First-principles data

Task: estimate the DFT-r2SCAN result for GdO₃PdRb [C2/m, monoclinic] (remark: the magnetic order is undecided).
Answer: maximum local moment m_max 6.85 Bohr magnetons, magnetization 0.85 T and min(E_non-FM) − EFM -2 meV per magnetic atom

Q: What does DFT-r2SCAN give for Mo₂O₃₆RuSc₁₇Ta [P1, triclinic] (remark: the magnetic order is undecided)?
A: The maximum local moment m_max is 2.12 Bohr magnetons, the magnetization is 0.07 T and the min(E_non-FM) − EFM is 0.0 meV per magnetic atom.

Task: estimate the DFT-r2SCAN result for Co₇Fe₆Ni₁₀O₄₀Si₇ [Pm, monoclinic] (remark: the magnetic order is undecided).
Answer: maximum local moment m_max 3.74 Bohr magnetons, magnetization 0.00 T, Fermi-level spin polarization magnitude 0.00 % and min(E_non-FM) − EFM -109 meV per magnetic atom

Task: estimate the DFT-r2SCAN result for GaIr₁₇La₂₇ [P1, triclinic] (remark: the magnetic order is undecided).
Answer: maximum local moment m_max 0.03 Bohr magnetons, magnetization 0.02 T and Fermi-level spin polarization magnitude 7 %